Computed values

- ScGdO2 (#166): r²SCAN shifted to the HSE06 gap calculated onset above band gap 0.25 eV, onset of direct absorption at 10 per μm 1.09 eV, direct absorption at 589 nm 44 per μm, efficiency of an ideal solar cell 0.5 μm thick by direct absorption 15.4 %
- GeP7 (#14): r²SCAN shifted to the HSE06 gap calculated onset above band gap 0.55 eV, onset of direct absorption at 10 per μm 2.04 eV, direct absorption at 589 nm 12 per μm, efficiency of an ideal solar cell 0.5 μm thick by direct absorption 18.9 %
- Y2O2Te (yttrium oxytelluride) (#194): r²SCAN shifted to the HSE06 gap + SOC calculated onset above band gap 0.98 eV, onset of direct absorption at 10 per μm 3.51 eV, direct absorption at 589 nm 0.81 per μm, efficiency of an ideal solar cell 0.5 μm thick by direct absorption 11.4 %
- TiS3 (titanium trisulfide) (#11): r²SCAN+rVV10 shifted to the HSE06 gap calculated onset above band gap 0.55 eV, onset of direct absorption at 10 per μm 1.82 eV, efficiency of an ideal solar cell 0.5 μm thick by direct absorption 18.8 %